DFT results

HSEsol gives WMnSrBaO₆ [F-43m, no. 216] (remark: other calculations of this phase find no net moment) a total magnetic moment of 5.0 μB per formula unit. DFT-r2SCAN gives Pd₃Ca₂Sb₄ [I4/mmm, no. 139] a M_tot per f.u. of 0.00 μ_B. DFT-r2SCAN predicts that AgSr₂Ge₃ [Fmmm, no. 69] has a magnetic moment of 0.00 μB/formula unit. r2SCAN+rVV10 predicts that Lu₂YbTe₄ [Cm, no. 8] has a net magnetic moment of 0.00 μB per formula unit. r2SCAN+rVV10 gives tetragonal CdP₂ a magnetic moment of 0.00 μB/formula unit. r2SCAN+rVV10 gives vacancy-ordered double perovskite PtCs₂I₆ a net magnetic moment of 0.00 μB per formula unit. r2SCAN+U gives TaNiO₄ [I4₁md, no. 109] a total magnetic moment per formula unit of 1.00 μB. DFT-r2SCAN gives MgNaSb [P4/nmm, no. 129] a total magnetic moment per formula unit of 0.00 μB. r2SCAN+rVV10 gives TiNF [Pbcm] a net moment per formula unit of 0.00 μB. DFT-r2SCAN gives NaOH [P2₁, no. 4] a total magnetic moment of 0.00 μB/formula unit. r2SCAN+rVV10 gives TiK₂GeSe₄ [Fddd, no. 70] a total spin moment per formula unit of 0.00 μB. optB86b-vdW predicts that BeHg₃F₄ [I-4, no. 82] has a magnetic moment of 0.00 μB per formula unit. DFT-r2SCAN gives CaTaCu2As3 [P2221] a net moment of 0.00 μB/formula unit. DFT-r2SCAN gives ScV2Al4 [I4/mmm] a magnetic moment of 0.00 μB/formula unit. DFT-r2SCAN gives Na₅SiP₃ [P2₁/c, no. 14] a magnetic moment per formula unit of 0.00 μB. r2SCAN+rVV10 predicts that rhombohedral Sb2Te3 [R-3m] has a total spin moment of 0.00 μB/formula unit. r2SCAN+U predicts that CeCaTlBr₆ [P-31c, no. 163] has a magnetic moment of 1.00 μB/formula unit. DFT-PBEsol predicts that MgCd2CoO4 [R3m] (remark: not the ground state) has a magnetic moment of 3.09 μB/formula unit. DFT-r2SCAN predicts that Al₂PtRuLa₂ [Pmc2₁, no. 26] has a total magnetic moment per formula unit of 0.00 μB. DFT-r2SCAN predicts that Si₅N₆ [P2₁/m, no. 11] has a total spin moment per formula unit of 0.00 μB. DFT-r2SCAN gives Ni₄Ca₃As₄ [Immm, no. 71] a total spin moment of 0.00 μB per formula unit. r2SCAN+rVV10 gives MgSb₂S₄ [Cmc2₁, no. 36] a magnetic moment of 0.00 μB/formula unit. DFT-r2SCAN predicts that HgGd₃C [Pm-3m, no. 221] has a total magnetic moment of 22.47 μB per formula unit. r2SCAN+rVV10 predicts that MoKPO₅Cl [P4/nmm, no. 129] (remark: other calculations of this phase find no net moment) has a total magnetic moment per formula unit of 1.00 μB.